Formula & Symmetry & System & Functional & Remark & Result & experiment \\
\hline
LaNb$_{2}$Os$_{2}$ intermetallic & I4/mmm & along: 0 0 1 & r2SCAN+rVV10 & - & ideal tensile strength 18.6 GPa; tensile strain at the peak stress 48 % & - \\
Dy$_{2}$CuGe$_{4}$O$_{12}$ & P$\bar{1}$ & - & DFT (r2SCAN) & 4f levels left out & computed band gap 1.93 eV & - \\
C12H19NO7 & P21 & - & r2SCAN+rVV10 shifted to the HSE06 gap & - & onset of direct absorption at 1 per μm 6.11 eV; computed onset above band gap 0.01 eV; onset of direct absorption at 10 per μm 6.43 eV; direct absorption at 589 nm 0.00 per μm; efficiency of an ideal solar cell 0.5 μm thick by direct absorption 0.0 % & - \\
A-type Eu2O3 & P-3m1 & - & DFT (r2SCAN) & - & formation energy -3.11 eV per atom & Eu2O3 (Ia-3): formation enthalpy -1651.4 kJ/mol (298 K) \\
zirconium tantalum carbide (Zr$_{3}$Ta$_{2}$C$_{5}$) & R$\bar{3}$m & - & DFT (r2SCAN) & - & bulk modulus 273 GPa & - \\
Sr3AgZn & P21/m & - & DFT (r2SCAN) & metallic, and in good metals electrons carry most of the heat & bulk over shear modulus 2.46; longitudinal sound speed 2.92 km/s; transverse sound speed 1.50 km/s; mean sound speed 1.68 km/s; Debye temperature 152 K; minimum lattice thermal conductivity 0.30 W/(m K) & - \\
NaHgPS$_{4}$ & I$\bar{4}$ & - & DFT (LDA) & - & computed band gap 2.02 eV & - \\
amorphous zirconium-aluminum-oxygen (18.2 at.% Zr, 18.2 at.% Al and 63.6 at.% O) & - & - & r2SCAN+rVV10 & a learned potential made the glass & harmonic heat capacity (500 K) 0.681 J/(g K); harmonic heat capacity (600 K) 0.710 J/(g K) & - \\